{"formula": "orthorhombic Ge4 Ni4 Zr3", "sg": "#71", "xc": "DFT (r2SCAN)", "superconducting temperature at other mu star (0.10) [K]": 0.00, "superconducting temperature at other mu star (0.16) [K]": 0.00}